Compound & Symmetry & Functional & Remark & Formation energy [eV/atom] & experiment \\
\hline
YGeAsO6 & P312 & HSE & - & -2.2 & - \\
K2MnI4 & I-42m & r²SCAN+U & - & -1.3 & - \\
ZnCdS2 & P3m1 & GGA-PBEsol & - & -0.7 & - \\
GeSbAsTe & R3m & vdW-DF3-opt2 & - & 0.0 & - \\
Y2Ni11Al6 & R-3m & r²SCAN & - & -0.5 & - \\
SnCeSe4 & Imm2 & r²SCAN+rVV10 & - & -1.1 & - \\
ZnTe & - & HSE06+D3 & - & -0.5 & formation enthalpy -119.3 kJ/mol, or -0.6182 eV/atom (298 K) \\
Pd3CoSiGe3 & Pm & LDA & doubtful: it includes the strain energy of another functional's geometry & -0.5 & - \\
Ru3Ir3Pt2P4 & P-43m & r²SCAN & - & -0.5 & - \\
AlHgLi2 & P4/mmm & GGA-PBEsol & - & -0.3 & - \\
cubic Rb2TeI6 & - & GGA-PBE & - & -0.8 & - \\
Hf2O(PO4)2 & C2/m & r²SCAN & - & -3.1 & - \\